Crystal	Symmetry	System	Theory	Remark	Result
CsRb<sub>2</sub>AuF<sub>4</sub>	Imm2, no. 44	-	PBE0	-	atomic volume 22.9 Å³ per atom
ordered LiNbSe<sub>1.5</sub>S<sub>0.5</sub>	P3m1, no. 156	-	r2SCAN	-	conduction-band effective mass 0.56 m_e
2H-La<sub>2</sub>Ni<sub>7</sub>	-	-	r2SCAN	-	g(E<sub>F</sub>) 0.68 per eV per atom
Mg5OSe4	I-4m2	-	PBEsol	-	lowest zone-centre optic mode frequency (negative when imaginary) 43.49 1/cm; average electronic part of the relative permittivity 4.861; mean long-wavelength refractive index 2.205; birefringence n<sub>∥</sub> − n<sub>⊥</sub> relative to the optic axis 0.073
Pd4AuSe	C2/c	-	r2SCAN	-	bare Drude plasma energy 3.77 eV; minimum principal-axis bare plasma energy ħω_p,min 3.48 eV; Q<sub>LSP</sub> (−ε′/ε″) at 633 nm 0.35; solar absorptance of an opaque sample 36 %; T<sub>vis</sub> of a 10 nm film 24 %; hyperbolic window width 0.00 eV
YAgF<sub>4</sub>	I4<sub>1</sub>md, no. 109	-	r2SCAN	-	in-plane (ab) electron effective mass 0.65 m_e; conduction-band effective mass along c 0.66 m_e
GdTbCl<sub>6</sub>	C2, no. 5	-	r2SCAN+rVV10	4f levels left out	energy above the ground-state hull 58 meV atom⁻¹; ρ<sub>calc</sub> 3.60 g/cm³; total magnetic moment without the Tb 4f contribution 7 μB per formula unit
C<sub>20</sub>H<sub>24</sub>Cd<sub>2</sub>Cl<sub>4</sub>N<sub>2</sub>O<sub>4</sub>	P-1, no. 2	-	r2SCAN+rVV10	-	in-plane electron effective mass 16 m_e; electron density-of-states effective mass 8.5 m_e; effective density of states at the conduction band edge at 300 K 6.2e+20 cm^-3; energy offset of the second conduction band from the first 1.16 eV; effective mass (holes) 6.1 m_e; hole effective mass parallel to the layers 17 m_e
Mg<sub>2</sub>SiO<sub>4</sub>	Cmc2<sub>1</sub>, no. 36	missing oxygen atom (v<sub>O</sub>), site 4a at 0 0.29 0.64	HSE06	further charges may be stable	(2+/1+) CTL above the VBM 3.77 eV; (2+/1+) CTL below the CBM 2.97 eV; (1+/0) CTL above the VBM 3.94 eV; (1+/0) CTL below the CBM 2.80 eV
NbAu3	P4/mmm	-	r2SCAN	-	reflectance at a wavelength of 450 nm 41 %; reflectance at a wavelength of 550 nm 61 %; reflectance at a wavelength of 633 nm 62 %; reflectance at a wavelength of 650 nm 63 %
westerveldite (FeAs)	-	-	r2SCAN	-	modulus of rigidity 87 GPa; Young's modulus 200 GPa
InAl2Sb3	Cc	-	r2SCAN and r2SCAN+rVV10	signs depend on the cell's orientation	optical-phonon contribution to the Pockels tensor element r<sub>33</sub> 0.64 pm/V; optical-phonon contribution to the Pockels tensor element r<sub>21</sub> 0.43 pm/V; optical-phonon contribution to the Pockels tensor element r<sub>62</sub> 0.50 pm/V; optical-phonon contribution to the Pockels tensor element r<sub>11</sub> -0.53 pm/V; optical-phonon contribution to the Pockels tensor element r<sub>23</sub> -0.31 pm/V; optical-phonon contribution to the Pockels tensor element r<sub>42</sub> -0.37 pm/V
SC16 GaAs	-	at 300 K	r2SCAN	-	50% thermal conductivity accumulation frequency at 100 nm grain size 68 1/cm; 90% thermal conductivity accumulation frequency at 100 nm grain size 173 1/cm
Ni<sub>2</sub>RhPt<sub>9</sub>	P4/mmm, no. 123	-	r2SCAN	-	ρ<sub>calc</sub> 18.8 g/cm³
CaMg<sub>8</sub>Pd<sub>4</sub>	C2/m, no. 12	copper substituting for palladium (Cu<sub>Pd</sub>), 1 in 8	PBEsol	-	mean density of states in a window of roughly ±0.4 eV centred on E<sub>F</sub> 0.432 states/eV per atom
Fe<sub>2</sub>Pd<sub>3</sub>Ni<sub>3</sub>	Pm, no. 6	-1.5% biaxial strain in the (001) plane	PBEsol+DMFT	-	largest paramagnetic-state d-shell local moment at long times 2.455 Bohr magnetons; highest instantaneous on-site magnetic moment of the d electrons 2.727 Bohr magnetons